Ta3Ti in Fm-3m, cubic by PBEsol -> DOS within ~0.2 eV of EF 1.707 states/eV per atom, average Fermi velocity 4.271 10⁵ m/s
ordered Sn0.75Ge0.25O2 in Immm, orthorhombic, point defect N_O, site multiplicity 4, Wyckoff letter h, frac. coords 0 0.2 0.5 by r²SCAN with HSE06 band edges -> (+3/+2) charge transition level below the CBM 2.53 eV, (0/−1) charge transition level above the VBM 2.32 eV, (0/−1) charge transition level below the CBM 0.56 eV
Ag4Au5Cu in P4/mmm, tetragonal by r2SCAN -> EFG tensor eigenvalue Vzz for Cu -0.80 ×10²¹ V/m², EFG asymmetry parameter η at the Cu site 0.00, size of the Cu NMR quadrupolar coupling CQ 4.27 MHz, highest ν_NQR(Cu) 2.14 MHz
Ge2MgO5 in Pbam, orthorhombic by PBEsol -> hole effective mass (harmonic mean over directions) 2.525 m₀
AlP/InGaAs (In fraction 0.4375) heterojunction, pseudomorphic on GaAs(001) by HSE06 + spin-orbit coupling -> conduction band offset Ec(In0.4375Ga0.5625As) − Ec(AlP) -0.0353 eV, valence band offset Ev(AlP) − Ev(In0.4375Ga0.5625As) -1.07 eV, calculated band gap Eg of AlP 1.89 eV, calculated band gap Eg of In0.4375Ga0.5625As 0.784 eV
LaCuAu4In2 in R-3m by r2SCAN -> absorption cross section per particle volume (C_abs/V) for a small sphere immersed in water, 400 to 700 nm 20 μm²/μm³, absorption cross section per particle volume (C_abs/V) for a small sphere immersed in water, 700 to 1350 nm 3.5 μm²/μm³
BRh2Y in P6222, hexagonal by r2SCAN -> ρλ along the worst axis 25.8 ×10⁻¹⁶ Ω m²
Cu4SnGe in Cmcm by r2SCAN -> formation energy per atom 0.0 eV per atom
Fm-3m NdN(100) on Fd-3m Ge(100) by r²SCAN+rVV10 with HSE06 band edges (remark: 4f levels left out) -> valence band offset Ev(NdN) − Ev(Ge) -0.365 eV, conduction band offset Ec(NdN) − Ec(Ge) -0.541 eV
Al2As4Ba2Sr in C2/m, monoclinic by r²SCAN+rVV10 -> RMS atomic displacement (Al, a axis, 298 K) 0.095 Å, rms displacement of Al along the b axis at 298 K 0.095 Å, root-mean-square displacement of aluminum along the c axis at 298 K 0.103 Å, RMS atomic displacement (As, a axis, 298 K) 0.096 Å, rms displacement of As along the b axis at 298 K 0.094 Å, root-mean-square displacement of arsenic along the c axis at 298 K 0.098 Å
Au2BiEr5 in I4/mcm, tetragonal by r2SCAN -> EFG tensor eigenvalue Vzz for Bi -15.2 ×10²¹ V/m², EFG asymmetry parameter η at the Bi site 0.00, size of the Bi NMR quadrupolar coupling CQ 155 MHz, highest ν_NQR(Bi) 25.9 MHz
defect chalcopyrite Ga2Te4Zn by HSE06 + spin-orbit coupling -> intrinsic carrier concentration at 900 K 4.2e+15 per cm³
Ag6BaSb2 in P4/mmm, tetragonal by r2SCAN -> absorption cross section per particle volume (C_abs/V) for a small sphere immersed in water, 400 to 700 nm 16 μm²/μm³, absorption cross section per particle volume (C_abs/V) for a small sphere immersed in water, 700 to 1350 nm 9.3 μm²/μm³
CoGaNd in Pnma, orthorhombic by r2SCAN -> formation energy per atom -0.4 eV per atom
LaCu2AsN in Cmcm by r2SCAN -> shear elastic modulus 60.8 GPa, tensile modulus 156 GPa, lateral contraction ratio ν 0.28, ρ 7.55 g/cm3, bulk modulus (K) 119 GPa, universal anisotropy index A^U 0.14
YTiCo11 in Imm2 by r2SCAN -> EFG tensor eigenvalue Vzz for Y 1.58 ×10²¹ V/m², EFG asymmetry parameter η at the Y site 0.46, EFG tensor eigenvalue Vzz for Ti -2.95 ×10²¹ V/m², EFG asymmetry parameter η at the Ti site 0.90, size of the Ti NMR quadrupolar coupling CQ 17.6 MHz, highest ν_NQR(Ti) 3.44 MHz